DFT results

r2SCAN+SOC run on monoclinic KScF4 [No. 12], holes (remark: The holes are so heavy that they may hop rather than move in bands, which the calculation assumes) finished: Seebeck coefficient at 300 K (doping 1e+18 per cm³) = 816 μV/K, Seebeck coefficient at 300 K (doping 1e+19 per cm³) = 618 μV/K, Seebeck coefficient at 300 K (doping 1e+20 per cm³) = 419 μV/K, Seebeck coefficient at 300 K (doping 1e+21 per cm³) = 219 μV/K